Crystal & Space group & Case & Theory & Remark & Result & measured \\
\hline
Ca2YNpO6 & R3 & - & r²SCAN & - & average volume per atom 15 Å^3/atom & - \\
AgAlSi3O8 & P-1 & - & r²SCAN & - & one-dimensional root-mean-square displacement of oxygen at 0 K 6.2 pm; one-dimensional root-mean-square displacement of oxygen at room temperature 11.8 pm; one-dimensional root-mean-square displacement of aluminum at 0 K 4.5 pm; one-dimensional root-mean-square displacement of aluminum at room temperature 8.4 pm; one-dimensional root-mean-square displacement of silicon at 0 K 4.3 pm; one-dimensional root-mean-square displacement of silicon at room temperature 8.2 pm & - \\
In2Te3 & Fmm2 & - & r²SCAN+D3(BJ) & - & density 6.333 g/cm³; avg. NN distance r_NN 2.923 angstrom; lattice constant a 4.256 angstrom; lattice constant b 20.68 angstrom; c-axis lattice parameter 7.298 angstrom; ⟨d⟩ from the In site to its 6 NNs 3.011 angstrom & In2Te3 (F-43m): density = 5.78 g/cm³ (300 K) \\
MgB2S4(100) surface & I4/m & t_film = 13.5 Å & PBEsol+D3(BJ) & - & theoretical band gap 2.2 eV & - \\
AuBi & Fm-3m & - & r²SCAN+rVV10 & - & unscreened Drude plasma frequency ħω_p 9.68 eV; lowest plasmon energy 9.36 eV; LSPR quality factor −ε′/ε″ (λ = 633 nm) 0.89; solar absorptivity of the opaque material 17 %; T_vis of a 10 nm film 14 %; mean imaginary dielectric constant ε₂ due to interband transitions at wavelengths of 800 to 2500 nm 22 & - \\
Sc4Ir3Pt & R-3m & - & r²SCAN & - & absorptive part of the interband relative permittivity at 0.5 eV 91; absorptive part of the interband relative permittivity at 0.75 eV 37; absorptive part of the interband relative permittivity at 1 eV 26; absorptive part of the interband relative permittivity at 1.25 eV 21; absorptive part of the interband relative permittivity at 1.5 eV 15; absorptive part of the interband relative permittivity at 2 eV 9.5 & - \\
BaAgSb & P-6m2 & - & r²SCAN and r²SCAN+rVV10 & - & ε_∞ 12.4; lattice contribution to the permittivity ε_latt 6.76; refractive index 3.52; n_max − n_min 0.822; sub-gap reflectivity R 0.311; electronic polarizability 17.7 Å³ per formula unit & - \\
amorphous Ga2O3 & - & Ge on Ga's site, mean over sites & HSE06 & this method failed its lab check; a learned potential made the glass; often metastable & donor level (+/0) above E_v 3.99 eV; donor level (+/0) below E_c -0.24 eV & - \\